NaHg₂InTe₄ (I4̄2m) / r²SCAN+rVV10 / unit cell volume 577.6 Å³ / number of formula units Z 2
LaCo₂Ge₂ (I4/mmm) / PBE / cell volume V 172.6 Å³ / number of atoms in the cell 10
SrTiNb₂N₅ (Cmcm) / r2SCAN / unit cell volume (Z = 4) 477.0 Å³
scandium tantalate (ScTaO₄) (I4̄m2) / r2SCAN / cell volume (Z = 2) 157.8 Å³
HfWB₄ (Immm) / r2SCAN / unit cell volume (Z = 2) 110.6 Å³
MnFe₂Zn₃ (Cmmm) / PBEsol / unit cell volume 147.0 Å³ / number of atoms in the cell 12
BaSrSF₂ (P4/nmm) / r²SCAN+rVV10 / volume of the conventional unit cell (10 atoms) 209.0 Å³ / volume per atom 20.90 Å³
Zn₄SnTe₅ (R3̄m) / rev-vdW-DF2 / cell volume V (hexagonal axes) 778.0 Å³ / number of formula units Z 3
cooperite (platinum(II) sulfide) / r2SCAN / volume of the conventional unit cell 74.70 Å³ / number of formula units Z 2
Ba2Ca3O(O2)4 (C2) / r2SCAN / conventional cell volume 405.7 Å³ / number of atoms in the cell 28
Pt₂CuAl (P4/mmm) / LDA / cell volume V (4 atoms) 53.53 Å³
NaReSiO₆ (P2/c) / r²SCAN+rVV10 / unit cell volume 938.9 Å³ / number of atoms in the cell 72
LaGaAs₂ (Pnma) / HSE06 / volume of the unit cell (16 atoms) 398.1 Å³
Cu₆AlSi (Pmm2) / PBEsol / conventional cell volume (8 atoms) 93.84 Å³
Pt₃Cu (P6̄m2) / PBEsol / cell volume 57.21 Å³ / number of atoms in the cell 4 / volume per atom 14.30 Å³
InGaSe₂ (R3m) / SevenNet-0+D3(BJ) (machine-learned potential) / cell volume (hexagonal axes) 325.9 Å³ / number of formula units Z 3